| crystal | space group | method | lowest optical phonon frequency at Γ (imaginary shown as negative) [cm⁻¹] |
|---|---|---|---|
| tetragonal CaGeP₂ | I-42d, tetragonal | DFT-HSE06 | 62.55 |